First-principles data

Compound & Space group & Functional & Remark & Result \\
\hline
TmAgSi & P-62m, #189 & HSE06 & - & undoped thermopower S at 300 K with relaxation time inversely proportional to the DOS -21 μV K⁻¹; undoped thermopower S at 600 K with relaxation time inversely proportional to the DOS -30 μV K⁻¹; undoped thermopower S at 900 K with relaxation time inversely proportional to the DOS -27 μV K⁻¹ \\
Ca3Cu2Zn2P4 & P-3m1, #164 & HSE06 + spin-orbit coupling & - & undoped thermopower S at 600 K with relaxation time inversely proportional to the DOS 538 μV K⁻¹; undoped thermopower S at 900 K with relaxation time inversely proportional to the DOS 396 μV K⁻¹ \\
LiIrSn4 & I4/mcm & HSE06 + spin-orbit coupling & - & undoped thermopower S at 300 K with relaxation time inversely proportional to the DOS -3 μV K⁻¹; undoped thermopower S at 600 K with relaxation time inversely proportional to the DOS 16 μV K⁻¹; undoped thermopower S at 900 K with relaxation time inversely proportional to the DOS 33 μV K⁻¹ \\
Sr3Rh8B6 & Fmmm & r2SCAN + spin-orbit coupling & The undoped crystal's own electrons and holes change the coefficient by 10 μV/K or more up to 10²¹ per cm³ at 300 K, up to 10²¹ at 600 K and up to 10²¹ at 900 K, and the second set's often at heavier doping and lower temperature too. Those values, of which some even have their sign reversed, hang on the overlap, and on giving electrons and holes the same relaxation time. r2SCAN can close a real gap. HSE06 gives these bands no gap & undoped thermopower S at 300 K with relaxation time inversely proportional to the DOS -4 μV K⁻¹; undoped thermopower S at 600 K with relaxation time inversely proportional to the DOS -11 μV K⁻¹; undoped thermopower S at 900 K with relaxation time inversely proportional to the DOS -16 μV K⁻¹ \\
LaAs2P3 & P2_1/m, #11 & r2SCAN + spin-orbit coupling & The undoped crystal's own electrons and holes change the coefficient by 10 μV/K or more up to 10²⁰ per cm³ at 300 K, up to 10²⁰ at 600 K and up to 10²⁰ at 900 K, and the second set's often at heavier doping and lower temperature too. Those values, of which some even have their sign reversed, hang on the overlap, and on giving electrons and holes the same relaxation time. r2SCAN can close a real gap. HSE06 gives these bands a gap of 0.09 eV & undoped thermopower S at 300 K with relaxation time inversely proportional to the DOS -33 μV K⁻¹; undoped thermopower S at 600 K with relaxation time inversely proportional to the DOS -23 μV K⁻¹ \\
CaLa2Ta2N6 & I4/mmm, #139 & HSE06 + spin-orbit coupling & - & undoped thermopower S at 600 K with relaxation time inversely proportional to the DOS -554 μV K⁻¹; undoped thermopower S at 900 K with relaxation time inversely proportional to the DOS -333 μV K⁻¹ \\
Y3InC & Pm-3m & HSE06 + spin-orbit coupling & - & undoped thermopower S at 300 K with relaxation time inversely proportional to the DOS 21 μV K⁻¹; undoped thermopower S at 600 K with relaxation time inversely proportional to the DOS 19 μV K⁻¹; undoped thermopower S at 900 K with relaxation time inversely proportional to the DOS 9 μV K⁻¹ \\
ZrCl & R-3m, #166 & HSE06 + spin-orbit coupling & - & undoped thermopower S at 300 K with relaxation time inversely proportional to the DOS 95 μV K⁻¹; undoped thermopower S at 600 K with relaxation time inversely proportional to the DOS 88 μV K⁻¹; undoped thermopower S at 900 K with relaxation time inversely proportional to the DOS 82 μV K⁻¹ \\